* hafnium dioxide (HfO<sub>2</sub>), Hf vacancy (V<sub>Hf</sub>) diffusion, polar orthorhombic, net charge -4: HSE06 (remark: not checked against measurements) migration energy for a nearest-neighbour jump of 3.41 Å 2.89 eV